DFT results

crystal  symmetry  theory  result
cubic CdMgPt6  #225  GGA-PBE  cell volume 513.6 Å³; number of atoms in the cell 32; volume per atom 16.05 Å³
orthorhombic BaBr2  #62  r²SCAN  volume of the unit cell (Z = 4) 414.0 Å³